DFT results

[HSE] Mg2SbAs3 [Cmc21], at 0.5 GPa: maximum distance from Sb to its first-shell neighbors = 2.647 Å, relative change in volume ΔV/V0 = -0.973 %